Q: What does r²SCAN give for BaIn2P2 (P21/m)?
A: The theoretical bandgap is 0.67 eV.

Task: estimate the r²SCAN result for 6H-rubidium trifluorozincate.
Answer: average Bader volume per Rb atom 22.7 Å³, average Bader volume per Zn atom 8.5 Å³ and average Bader volume per F atom 13.6 Å³

Q: What does PBEsol give for CdHgZnSe3 (Cm)?
A: The minimum optical phonon frequency ω_min at the Γ point (imaginary modes negative) is 29.80 cm-1.

Q: What does PBEsol give for Ba2Sr2P2O (I4/mmm) (+1% isotropic strain within the (001) plane)?
A: The minimum optical phonon frequency ω_min at the Γ point (imaginary modes negative) is 39.75 cm-1.

Task: estimate the r2SCAN+U result for Ti2O3 (I-42d).
Answer: total magnetic moment per atom 0.40 μB/atom

Task: estimate the r²SCAN result for CuTi2Se4 (C2/m).
Answer: ρλ along the worst axis 234 ×10⁻¹⁶ Ω m²

Q: What does RPA+ on r2SCAN's orbitals give for migration of the Al_Si–V_Si pair in elemental silicon (Si) (q = -1) (remark: In r2SCAN, at the lowest form, the triplet lies only +0.06 eV from the closed shell before it relaxes, and it has a path only in the smaller cell; r2SCAN's gap at that k-point is only 0.49 eV in one structure, and the RPA is unsure at small gaps; this method missed its lab check)?
A: The three-dimensional diffusion barrier is 1.63 eV.

Q: What does r²SCAN give for SrMnPu2N4 (Cmcm)?
A: The Mn–N nearest-neighbor distance is 1.94 Å, the Pu–N nearest-neighbor distance is 2.28 Å and the Sr–N nearest-neighbor distance is 2.73 Å.